Simulation summary

## Sc$_{2}$TiO$_{5}$ [Cmc2$_{1}$, orthorhombic]
r²SCAN results
largest longitudinal e: 0.13 C/m²
largest longitudinal d: 0.8 pC/N
largest shear d: 2.3 pC/N
size of hydrostatic d: 0.2 pC/N
largest longitudinal g: 5.5 mV m/N
largest thickness coupling k2: 0.0 %

## MnCrV4O12 [P1]
PBEsol+U results
largest longitudinal e: 0.55 C/m²
largest longitudinal d: 12.8 pC/N
largest shear d: 19.2 pC/N
size of hydrostatic d: 3.8 pC/N
largest longitudinal g: 100 mV m/N
largest thickness coupling k2: 2.9 %